{"compound": "monoclinic RbRh(SO4)2", "space_group": "C2/m", "method": "r2SCAN shifted to the HSE06 gap", "static refractive index n(0)": 1.75, "electronic contribution to the dielectric constant": 3.05, "real part of the complex refractive index at 589 nm": 1.78, "double refraction at long wavelengths": 0.034, "optical birefringence at 589 nm": 0.045, "reciprocal dispersive power": 30}
{"compound": "monoclinic SrCuF5", "space_group": "C2/c", "method": "r2SCAN meta-GGA", "hole eff. mass (b direction) [m_0]": 4.5, "hole effective mass along a* [m_0]": 14}
{"compound": "monoclinic Rb(NH3)2I", "space_group": "C2/c", "method": "r2SCAN+rVV10", "electron band mass [m_0]": 0.40}
{"compound": "Ba/CdSe(000-1) Schottky junction", "method": "r2SCAN meta-GGA", "γ_int [J/m²]": -3.99}
{"compound": "rhombohedral RaPbF6", "space_group": "R-3", "method": "r2SCAN meta-GGA", "zz component of the Ra electric-field-gradient tensor in its principal axis system [×10²¹ V/m²]": 13.3, "EFG asymmetry parameter η at the Ra site": 0.00, "zz component of the Pb electric-field-gradient tensor in its principal axis system [×10²¹ V/m²]": -13.1, "EFG asymmetry parameter η at the Pb site": 0.00, "zz component of the F electric-field-gradient tensor in its principal axis system [×10²¹ V/m²]": 13.2, "EFG asymmetry parameter η at the F site": 0.22}
{"compound": "monoclinic Sr2YWO6", "space_group": "C2/m", "method": "r2SCAN+U", "second-order elastic constant C11 [GPa]": 244, "second-order elastic constant C12 [GPa]": 85.8, "second-order elastic constant C13 [GPa]": 117, "second-order elastic constant C22 [GPa]": 241, "second-order elastic constant C23 [GPa]": 104, "second-order elastic constant C33 [GPa]": 249}
{"compound": "monoclinic Ag2SiTe3", "space_group": "Cc", "system": "electron transport", "method": "HSE06 + SOC", "max. power factor/τ (T = 300 K) [×10¹⁰ W/(m K² s)]": 8.7, "max. power factor/τ (T = 600 K) [×10¹⁰ W/(m K² s)]": 19, "max. power factor/τ (T = 900 K) [×10¹⁰ W/(m K² s)]": 26}
{"compound": "Mn3Al", "space_group": "Fm-3m", "method": "r2SCAN meta-GGA", "m(Al) [Bohr magnetons]": -0.09}
{"compound": "Zr3O(0001)/cubic HfO2(111) stack", "method": "r2SCAN+rVV10 with HSE06 band edges", "remark": "this method failed a lab check: a barrier's change between two metals on one substrate", "electron barrier height [eV]": 1.12, "hole barrier height [eV]": 4.31}
{"compound": "C11H12N4O", "space_group": "P-1", "method": "r2SCAN+rVV10", "hull distance [meV per atom]": 188, "E_coh per atom [eV per atom]": 4.93, "ρ [g/cm3]": 1.44}
{"compound": "YAgMo2O8", "space_group": "P-1", "method": "r2SCAN shifted to the HSE06 gap", "static refractive index n(0)": 2.24, "electronic contribution to the dielectric constant": 5.02, "real part of the complex refractive index at 589 nm": 2.33, "double refraction at long wavelengths": 0.223, "optical birefringence at 589 nm": 0.263, "reciprocal dispersive power": 17}
{"compound": "AgGaSiO5", "space_group": "P1", "method": "r2SCAN meta-GGA", "magnetic moment per atom [μ_B/atom]": 0.0}
{"compound": "orthorhombic SrAg2SnS4", "space_group": "I222", "method": "r2SCAN meta-GGA", "refractive index for light polarized along the a axis": 2.614, "index of refraction for b-polarized light": 2.538, "n (E ∥ c)": 2.331}
{"compound": "trigonal ordered Cs3TeSe0.5S0.5", "space_group": "P3", "system": "cell parameters taken from Fr6Te2SeS", "method": "DFT (PBEsol)", "lowest optical phonon frequency at Γ (imaginary shown as negative) [1/cm]": 38.18}
{"compound": "Nb2Fe", "space_group": "I4/mmm", "method": "SevenNet-0 (machine-learned potential)", "remark": "doubtful: it relaxed to a cell whose proportions differ from the given one's by over 8%", "ΔH_f [eV per atom]": 0.0}
{"compound": "inverse Heusler Mn2CoAl", "space_group": "F-43m", "method": "HSE06 hybrid DFT", "remark": "doubtful", "largest local spin magnetic moment μ_spin [Bohr magnetons]": 3.722}
{"compound": "baddeleyite (ZrO2)", "system": "native O interstitial next to Hf at the Zr position (O_i–Hf_Zr)", "method": "PBE0", "metastable E(2+/+) - E_VBM [eV]": 1.40, "metastable E(+/0) - E_VBM [eV]": 1.34}
{"compound": "trigonal SrZrTeO6", "space_group": "P-31c", "method": "r2SCAN meta-GGA", "Fröhlich coupling constant α for electrons": 3.13, "binding energy of the electron polaron [meV]": 186, "polaron-renormalized electron effective mass [m_0]": 1.7, "Fröhlich coupling constant α for holes": 5.88, "mean LO phonon frequency ω_LO [meV]": 59}
{"compound": "α-Na2UO4", "system": "neutral U vacancy defect (Vac_U), uranium chemical potential at its upper limit", "method": "r2SCAN meta-GGA", "energy of formation with atoms fixed at their unrelaxed positions [eV]": 22.87, "change in total magnetic moment [Bohr magnetons]": 0.0}
{"compound": "tetragonal TmMn2Ge2", "space_group": "I4/mmm", "method": "r2SCAN meta-GGA", "nearest-neighbour spacing d(Ge–Ge) [angstrom]": 2.48, "shortest Mn–Ge distance [angstrom]": 2.49, "shortest Tm–Ge distance [angstrom]": 3.11}
{"compound": "Na2MgSi5O12 pyroxene", "system": "Ca at the Na position (Ca_Na), Wyckoff 2f, x = 0.5, y = 0.46, z = 0.25, most favourable chemical potentials for this defect", "method": "r2SCAN with HSE06 band edges", "remark": "further charges may be stable", "defect formation energy at mid-gap [eV]": -0.11}
{"compound": "wurtz-stannite Cu2ZnSiS4", "system": "Si on the Zn site (Si_Zn)", "method": "r2SCAN with HSE06 band edges", "zero-phonon line for electron capture in charge state +1 [eV]": 1.57, "lattice reorganization energy λ (e⁻ capture, initial q = +1) [eV]": 0.51, "⟨ħω⟩ (e⁻ capture, initial q = +1) [meV]": 35, "lower bound on the electron–phonon coupling strength (Huang–Rhys S) for electron capture at defect charge +1": 14.7, "classical ΔE_b for nonradiative electron capture at charge +1 [eV]": 0.55, "PL band maximum ħω_max for radiative capture of a CBM electron in charge state +1 [eV]": 1.06}
{"compound": "rhombohedral GeP", "space_group": "R-3m", "system": "ultrathin sheet, 2L", "method": "rVV10", "cleavage energy E_cl [J/m²]": 0.4}
{"compound": "sulvanite-type Cu3TaTe4", "method": "r2SCAN and r2SCAN+rVV10", "remark": "signs depend on the cell's orientation", "r41 Pockels coefficient [pm/V]": 1.05}